Cs3I2Cl3 (space group P4/mmm, tetragonal) was studied in r2SCAN+rVV10, where its cell volume (Z = 1) equals 359.3 Å³ and its volume per atom equals 44.91 Å³. Sn3GeSi2N8 (space group Pm, monoclinic) was studied in DFT-r2SCAN, where its cell volume equals 188.7 Å³ and its number of formula units Z equals 1. AuGeTe (space group P3m1, trigonal) was studied in DFT-r2SCAN, where its cell volume (3 atoms) equals 68.19 Å³. Sn3STe2 (space group I4/mmm) was studied in DFT-r2SCAN, where its cell volume equals 358.2 Å³, its number of atoms in the cell equals 12 and its volume per atom equals 29.85 Å³. Within DFT-HSE06, CaCO3 (space group P-62c, hexagonal) is found to have a cell volume (Z = 2) of 126.6 Å³ and a volume per atom of 12.66 Å³. Within DFT-PBEsol, Ta3C2 (space group R-3m, rhombohedral) is found to have a cell volume (hexagonal axes, Z = 3) of 188.0 Å³ and a volume per atom of 12.53 Å³. Within DFT-r2SCAN, CaAu5 (space group P6/mmm, hexagonal) is found to have a cell volume (6 atoms) of 123.8 Å³ and a volume per atom of 20.63 Å³. Within revTPSS, HfC (space group P63/mmc, hexagonal) is found to have a cell volume of 58.48 Å³ and a number of atoms in the cell of 4.